Calculated properties

C54 titanium digermanide (TiGe2) (Fddd) was studied in PBEsol+DMFT at 600 K with a fixed double counting, where its magnetic-ion contribution to the states at the poorer edge of the DMFT gap (0 if there is no gap or a wide band sets it) equals 0.00 % and its electronic heat capacity coefficient by DMFT equals 3 mJ/(mol K²).